According to r2SCAN with HSE06 band edges, fluorine incorporated on the sulfur sublattice in ordered Mg0.75Hg0.25S (space group P-43m) (under the most favorable growth conditions for the defect) has a defect formation energy E^f for a mid-gap Fermi level of 1.24 eV.